Calculated properties

HgZnSeS [R3m], (11-20) surface; the study of adsorption in HSE06 (starting from r²SCAN's structures); hydrogen adsorption energy calculated with the HSE06 hybrid functional: 0.83 eV